Simulation summary

1. Ca2(PO4)Cl (Pbcm): r²SCAN E_form -3.1 eV per atom